First-principles data

Compound & Symmetry & Method & αK_T (PBEsol, 300 K) [MPa/K] \\
\hline
orthorhombic TiTaB$_4$ & Immm, #71 & GGA-PBEsol & 4.31 \\